Computed values

Calculations on B1 LiCl with SevenNet-l3i5 (machine-learned potential) yield a unit-cell volume (8 atoms) of 137.2 Å³.
Calculations on CoZnO2 (Cm) with PET-OMat-S (machine-learned potential) yield a conventional cell volume (Z = 2) of 98.68 Å³.
Calculations on Ir2OsO6 (P42/mnm) with r2SCAN yield a conventional cell volume of 191.3 Å³, a number of atoms in the cell of 18 and a volume per atom of 10.63 Å³.
Calculations on AlAg (R-3m) with PBEsol yield a unit cell volume (hexagonal axes) of 99.08 Å³ and a number of atoms in the cell of 6.
Calculations on Ta2Nb4N3 (C2/m) with PBE yield a cell volume of 243.3 Å³ and a number of atoms in the cell of 18.
Calculations on Hf2ZrC3 (P-3m1) with PBE yield a unit cell volume (6 atoms) of 76.45 Å³.
Calculations on wurtzite GaN (P63mc) with PBEsol+D3(BJ) yield a unit-cell volume of 45.26 Å³, a number of atoms in the cell of 4 and a volume per atom of 11.32 Å³.
With PBE, we obtain for IrNiGeSi (Pm) a cell volume (Z = 2) of 114.0 Å³.